Simulation summary

Q: What does r²SCAN+rVV10 give for Ca4Sb2Te (I-42d, No. 122)?
A: The phonon entropy at 50 K is 34.3 J/(mol K), the phonon entropy at 100 K is 103.6 J/(mol K), the phonon entropy at 200 K is 205.8 J/(mol K), the phonon entropy at 298 K is 271.6 J/(mol K), the phonon entropy at 600 K is 391.3 J/(mol K) and the phonon entropy at 1000 K is 480.2 J/(mol K).

Q: What does r²SCAN+rVV10 give for SrGeSe2 (C2/c)?
A: The phonon entropy at 50 K is 28.8 J/(mol K), the phonon entropy at 100 K is 72.0 J/(mol K), the phonon entropy at 200 K is 132.0 J/(mol K), the phonon entropy at 298 K is 170.0 J/(mol K), the phonon entropy at 600 K is 238.8 J/(mol K) and the phonon entropy at 1000 K is 289.2 J/(mol K).

Q: What does r²SCAN+rVV10 give for Ag3TaTe2Se2 (Cmm2, No. 35)?
A: The phonon entropy at 50 K is 73.6 J/(mol K), the phonon entropy at 100 K is 157.6 J/(mol K), the phonon entropy at 200 K is 276.0 J/(mol K), the phonon entropy at 298 K is 351.2 J/(mol K), the phonon entropy at 600 K is 488.0 J/(mol K) and the phonon entropy at 1000 K is 589.6 J/(mol K).

Task: estimate the r²SCAN result for rock salt scandium monoselenide (ScSe).
Answer: phonon entropy at 50 K 7.6 J/(mol K), phonon entropy at 100 K 24.8 J/(mol K), phonon entropy at 200 K 52.2 J/(mol K), phonon entropy at 298 K 70.6 J/(mol K), phonon entropy at 600 K 104.6 J/(mol K) and phonon entropy at 1000 K 129.8 J/(mol K)

Task: estimate the r²SCAN result for NaCaSiO3(OH) (P21, No. 4).
Answer: phonon entropy at 50 K 8.0 J/(mol K), phonon entropy at 100 K 32.8 J/(mol K), phonon entropy at 200 K 88.0 J/(mol K), phonon entropy at 298 K 135.2 J/(mol K), phonon entropy at 600 K 240.0 J/(mol K) and phonon entropy at 1000 K 330.4 J/(mol K)

Task: estimate the r²SCAN+rVV10 result for BaLaTe4 (C2/m).
Answer: phonon entropy at 50 K 58.8 J/(mol K), phonon entropy at 100 K 136.8 J/(mol K), phonon entropy at 200 K 232.8 J/(mol K), phonon entropy at 298 K 291.0 J/(mol K), phonon entropy at 600 K 394.8 J/(mol K) and phonon entropy at 1000 K 471.0 J/(mol K)

Q: What does r²SCAN give for the silver oxide Ag3O (P-31m, No. 162)?
A: The phonon entropy at 50 K is 22.8 J/(mol K), the phonon entropy at 100 K is 60.0 J/(mol K), the phonon entropy at 200 K is 114.0 J/(mol K), the phonon entropy at 298 K is 150.4 J/(mol K), the phonon entropy at 600 K is 217.6 J/(mol K) and the phonon entropy at 1000 K is 268.0 J/(mol K).

Task: estimate the r²SCAN result for Ce2Ac2O7 (Fd-3m).
Answer: phonon entropy at 50 K 26 J/(mol K), phonon entropy at 100 K 86 J/(mol K), phonon entropy at 200 K 199 J/(mol K), phonon entropy at 298 K 287 J/(mol K), phonon entropy at 600 K 463 J/(mol K) and phonon entropy at 1000 K 601 J/(mol K)

Task: estimate the r²SCAN result for Ag2O(SO4) (C2/m, No. 12).
Answer: phonon entropy at 50 K 29.6 J/(mol K), phonon entropy at 100 K 72.8 J/(mol K), phonon entropy at 200 K 140.8 J/(mol K), phonon entropy at 298 K 193.6 J/(mol K), phonon entropy at 600 K 308.0 J/(mol K) and phonon entropy at 1000 K 402.4 J/(mol K)

Task: estimate the r²SCAN result for lithium neodymium tetraphosphate (LiNdP4O12) (C2/c, No. 15).
Answer: phonon entropy at 50 K 20 J/(mol K), phonon entropy at 100 K 70 J/(mol K), phonon entropy at 200 K 182 J/(mol K), phonon entropy at 298 K 281 J/(mol K), phonon entropy at 600 K 513 J/(mol K) and phonon entropy at 1000 K 718 J/(mol K)

Task: estimate the r²SCAN result for the yttrium aluminum nitride YAl2N3 (Cmc21, No. 36).
Answer: phonon entropy at 50 K 4.2 J/(mol K), phonon entropy at 100 K 16.8 J/(mol K), phonon entropy at 200 K 51.6 J/(mol K), phonon entropy at 298 K 86.4 J/(mol K), phonon entropy at 600 K 169.8 J/(mol K) and phonon entropy at 1000 K 241.2 J/(mol K)

Task: estimate the r²SCAN result for monazite-type bismuth phosphate (BiPO4).
Answer: phonon entropy at 50 K 13.8 J/(mol K), phonon entropy at 100 K 39.0 J/(mol K), phonon entropy at 200 K 85.2 J/(mol K), phonon entropy at 298 K 121.8 J/(mol K), phonon entropy at 600 K 205.2 J/(mol K) and phonon entropy at 1000 K 275.4 J/(mol K)
Experimentally, it has a standard entropy of 123 J/(mol K) (monoclinic).

Q: What does r²SCAN give for the Hf-Fe-Pt-Bi compound Hf2FePtBi2 (I-42d, No. 122)?
A: The phonon entropy at 50 K is 28.8 J/(mol K), the phonon entropy at 100 K is 87.0 J/(mol K), the phonon entropy at 200 K is 173.4 J/(mol K), the phonon entropy at 298 K is 229.8 J/(mol K), the phonon entropy at 600 K is 331.8 J/(mol K) and the phonon entropy at 1000 K is 408.0 J/(mol K).

Task: estimate the r²SCAN result for the strontium silver oxide SrAg2O4 (I41/a, No. 88).
Answer: phonon entropy at 50 K 11.9 J/(mol K), phonon entropy at 100 K 42.7 J/(mol K), phonon entropy at 200 K 104.3 J/(mol K), phonon entropy at 298 K 155.4 J/(mol K), phonon entropy at 600 K 263.2 J/(mol K) and phonon entropy at 1000 K 348.6 J/(mol K)

Q: What does r²SCAN give for MnCoGe (Pnma)?
A: The phonon entropy at 50 K is 6.0 J/(mol K), the phonon entropy at 100 K is 24.6 J/(mol K), the phonon entropy at 200 K is 60.9 J/(mol K), the phonon entropy at 298 K is 87.3 J/(mol K), the phonon entropy at 600 K is 137.1 J/(mol K) and the phonon entropy at 1000 K is 174.9 J/(mol K).

Q: What does r²SCAN give for MgZnTi2O6 (R3)?
A: The phonon entropy at 50 K is 6 J/(mol K), the phonon entropy at 100 K is 30 J/(mol K), the phonon entropy at 200 K is 100 J/(mol K), the phonon entropy at 298 K is 166 J/(mol K), the phonon entropy at 600 K is 314 J/(mol K) and the phonon entropy at 1000 K is 435 J/(mol K).

Q: What does r²SCAN+rVV10 give for DySBr (Pmmn, No. 59)?
A: The phonon entropy at 50 K is 19.2 J/(mol K), the phonon entropy at 100 K is 46.8 J/(mol K), the phonon entropy at 200 K is 87.9 J/(mol K), the phonon entropy at 298 K is 115.2 J/(mol K), the phonon entropy at 600 K is 165.9 J/(mol K) and the phonon entropy at 1000 K is 204.0 J/(mol K).

Task: estimate the r²SCAN result for Ba5Ru2O9Cl2 (P63/mmc).
Answer: phonon entropy at 50 K 65 J/(mol K), phonon entropy at 100 K 185 J/(mol K), phonon entropy at 200 K 380 J/(mol K), phonon entropy at 298 K 522 J/(mol K), phonon entropy at 600 K 808 J/(mol K) and phonon entropy at 1000 K 1031 J/(mol K)

Task: estimate the r²SCAN result for Gd2W3O12 (Pbcn).
Answer: phonon entropy at 50 K 78 J/(mol K), phonon entropy at 100 K 177 J/(mol K), phonon entropy at 200 K 338 J/(mol K), phonon entropy at 298 K 459 J/(mol K), phonon entropy at 600 K 707 J/(mol K) and phonon entropy at 1000 K 911 J/(mol K)
Experimentally, Gd2W3O12 (C2/c) has a standard entropy of 385 J/(mol K) (298 K).

Task: estimate the r²SCAN result for the strontium silver fluoride SrAgF4 (I4/mcm, No. 140).
Answer: phonon entropy at 50 K 17.4 J/(mol K), phonon entropy at 100 K 55.2 J/(mol K), phonon entropy at 200 K 124.2 J/(mol K), phonon entropy at 298 K 175.2 J/(mol K), phonon entropy at 600 K 273.6 J/(mol K) and phonon entropy at 1000 K 348.6 J/(mol K)

Task: estimate the r²SCAN result for SrNiSn3 (I4mm).
Answer: phonon entropy at 50 K 32.0 J/(mol K), phonon entropy at 100 K 86.5 J/(mol K), phonon entropy at 200 K 161.5 J/(mol K), phonon entropy at 298 K 209.0 J/(mol K), phonon entropy at 600 K 295.0 J/(mol K) and phonon entropy at 1000 K 358.0 J/(mol K)

Task: estimate the r²SCAN+U result for MnGeO4 (Cmmm, No. 65).
Answer: phonon entropy at 50 K 1.2 J/(mol K), phonon entropy at 100 K 11.4 J/(mol K), phonon entropy at 200 K 45.0 J/(mol K), phonon entropy at 298 K 79.8 J/(mol K), phonon entropy at 600 K 163.8 J/(mol K) and phonon entropy at 1000 K 235.2 J/(mol K)

Task: estimate the r²SCAN+rVV10 result for Sr2OTe (P4/nmm, No. 129).
Answer: phonon entropy at 50 K 20.8 J/(mol K), phonon entropy at 100 K 56.8 J/(mol K), phonon entropy at 200 K 110.0 J/(mol K), phonon entropy at 298 K 145.6 J/(mol K), phonon entropy at 600 K 212.8 J/(mol K) and phonon entropy at 1000 K 263.2 J/(mol K)

Task: estimate the r²SCAN+rVV10 result for AuAlSe2 (Ibam).
Answer: phonon entropy at 50 K 29.2 J/(mol K), phonon entropy at 100 K 64.0 J/(mol K), phonon entropy at 200 K 115.6 J/(mol K), phonon entropy at 298 K 150.8 J/(mol K), phonon entropy at 600 K 217.6 J/(mol K) and phonon entropy at 1000 K 268.0 J/(mol K)